First-principles data

Calculations on Ba2AlTaO6 in R-3m with r2SCAN (remark: without LO-TO splitting) yield a maximum zone-center phonon frequency (no LO-TO splitting) of 814 cm^-1.